Simulation summary

Compound; Space group; Theory; Remark; Result
Ga2GeSiO7; Cm; SevenNet-l3i5 (machine-learned potential); doubtful: it relaxed to a cell whose proportions differ from the given one's by over 8%; "unit cell volume 251.3 Å³; number of atoms in the cell 22; volume per atom 11.42 Å³"
PSeCl; P21/m; rVV10; -; "unit-cell volume 140.8 Å³; number of atoms in the cell 6; volume per atom 23.46 Å³"
MgRhIrSn; F-43m; r²SCAN; -; unit cell volume (16 atoms) 249.8 Å³
LaPdSb; P6_3mc; r2SCAN+rVV10; -; "unit cell volume 150.7 Å³; number of formula units Z 2; volume per atom 25.12 Å³"
alpha-tungstic oxide; P4/nmm; GGA-PBEsol; -; "unit-cell volume (Z = 2) 111.1 Å³; volume per atom 13.89 Å³"
Zr3Nb2Ge3; P6_3/mcm; r2SCAN+rVV10; -; "unit cell volume 295.2 Å³; number of atoms in the cell 16"
CdPbF6; R-3; GGA-PBEsol; -; "unit cell volume (hexagonal axes) 391.4 Å³; number of atoms in the cell 24"
Li2HgSn; Fm-3m; r2SCAN+rVV10; -; "unit cell volume 291.8 Å³; number of formula units Z 4"